Calculated properties

Compound & Space group & System & Theory & Remark & Result & expt. \\
\hline
β-Sn & I41/amd & - & optB86b-vdW & - & minimum optical phonon frequency ω_min at the Γ point (imaginary modes negative) 43.09 cm⁻¹ & - \\
GeMgO8P2 & C2/m, no. 12 & -2% uniaxial strain along [001] & r²SCAN+D3(BJ) & - & minimum optical phonon frequency ω_min at the Γ point (imaginary modes negative) 183.7 cm⁻¹; ε∞ (isotropic average) 2.941; n_avg (long-wavelength limit, mean over directions) 1.715 & - \\
O4TiZn2 & Fd-3m, no. 227 & - & DFT-PBEsol & - & minimum optical phonon frequency ω_min at the Γ point (imaginary modes negative) 104.9 cm⁻¹; Tr(κL)/3 at 300 K 9.028 W m-1 K-1; mean κ_lat of the monoisotopic crystal at T = 300 K 9.135 W m-1 K-1 & - \\
Cu2I4Zn & P-42m, no. 111 & - & DFT-PBEsol & - & minimum optical phonon frequency ω_min at the Γ point (imaginary modes negative) 50.69 cm⁻¹; ε∞ (isotropic average) 5.910; n_avg (long-wavelength limit, mean over directions) 2.431 & - \\
AlV5 & Cmmm, no. 65 & at 15 GPa & HISS & - & minimum optical phonon frequency ω_min at the Γ point (imaginary modes negative) 169.9 cm⁻¹ & - \\
Mg5Y & Cmmm, no. 65 & - & PET-OMAD-S (machine-learned potential) & - & minimum optical phonon frequency ω_min at the Γ point (imaginary modes negative) 136.5 cm⁻¹ & - \\
O2Zr & P4_2/nmc, no. 137 & - & DFT-r2SCAN & - & minimum optical phonon frequency ω_min at the Γ point (imaginary modes negative) 102.1 cm⁻¹; ε∞ (isotropic average) 5.074; n_avg (long-wavelength limit, mean over directions) 2.253; refractive index difference ne − no -0.132 & electronic permittivity 4.9 (tetragonal, average over directions); O2Zr (phase not stated): size of the birefringence 0.07; O2Zr (tetragonal, P42/nmc): refractive index 2.05 (film, visible region, approximate) \\
GaAl2BN4 & Pm & - & PET-OMAD-S (machine-learned potential) & - & minimum optical phonon frequency ω_min at the Γ point (imaginary modes negative) 187.2 cm⁻¹ & - \\
GaNbPt & F-43m, no. 216 & - & PET-OMAD-S (machine-learned potential) & - & minimum optical phonon frequency ω_min at the Γ point (imaginary modes negative) 193.9 cm⁻¹; Tr(κL)/3 at 300 K 21.08 W m-1 K-1; mean κ_lat of the monoisotopic crystal at T = 300 K 21.42 W m-1 K-1 & - \\
CaRhSn & P4/nmm, no. 129 & - & DFT-PBEsol & - & minimum optical phonon frequency ω_min at the Γ point (imaginary modes negative) 92.23 cm⁻¹ & - \\
AlPSe3 & C2/m, no. 12 & - & rVV10 & - & minimum optical phonon frequency ω_min at the Γ point (imaginary modes negative) 42.67 cm⁻¹ & - \\
CaNi4O8 & R-3m & -1.5% uniaxial strain along [0001], other dimensions held & PET-OMat-S (machine-learned potential) & - & minimum optical phonon frequency ω_min at the Γ point (imaginary modes negative) 129.5 cm⁻¹ & - \\
CaCdF4 & I4_1/amd, no. 141 & on the lattice of CaZnF4 & DFT-r2SCAN & - & minimum optical phonon frequency ω_min at the Γ point (imaginary modes negative) 118.2 cm⁻¹; ε∞ (isotropic average) 2.423; n_avg (long-wavelength limit, mean over directions) 1.557; refractive index difference ne − no 0.019 & - \\
CHfMo & Fmmm, no. 69 & - & DFT-HSE06 & - & minimum optical phonon frequency ω_min at the Γ point (imaginary modes negative) -106.2 cm⁻¹ & - \\
CoSc3 & P6_3/mmc, no. 194 & on the lattice of Sc3Sn & DFT-r2SCAN & doubtful: the cells may be in different spin or electronic states, so their differences needn't come from the stated change & minimum optical phonon frequency ω_min at the Γ point (imaginary modes negative) -811.2 cm⁻¹ & - \\
GaOSc3 & Pm-3m, no. 221 & on the lattice of Sc3FeO & PET-OMat-S (machine-learned potential) & - & minimum optical phonon frequency ω_min at the Γ point (imaginary modes negative) 122.6 cm⁻¹ & - \\